{"formula": "ReVS2Se2", "sg": "P-6m2", "xc": "PBE+D3(BJ)", "unit cell volume (6 atoms) [Å³]": 102.3}
{"formula": "In3Ga4Ge2", "sg": "P-62m", "xc": "PBEsol", "unit-cell volume (9 atoms) [Å³]": 186.9}
{"formula": "rhombohedral ordered Mg0.5Zn0.5O", "sg": "R3m, no. 160", "xc": "LDA", "conventional cell volume (hexagonal axes, 12 atoms) [Å³]": 138.5}
{"formula": "tetragonal AgIn3Sn4Sr2", "sg": "P-4m2, no. 115", "xc": "r2SCAN", "unit cell volume (10 atoms) [Å³]": 294.9}
{"formula": "orthorhombic GeHfSeTe3", "sg": "Cmc21, no. 36", "xc": "r2SCAN+D3(BJ)", "unit cell volume [Å³]": 690.0, "number of formula units Z": 4, "volume per atom [Å³]": 28.75}
{"formula": "KAsF6", "sg": "R-3", "xc": "WC", "volume of the conventional unit cell (hexagonal axes, 24 atoms) [Å³]": 357.4}
{"formula": "MnCo6Pt", "sg": "Pmm2", "xc": "PBEsol", "remark": "doubtful", "unit cell volume [Å³]": 88.10, "number of formula units Z": 1}
{"formula": "tetragonal IrNi2Si", "sg": "I4/mcm, no. 140", "xc": "r2SCAN", "conventional cell volume [Å³]": 186.4, "number of formula units Z": 4}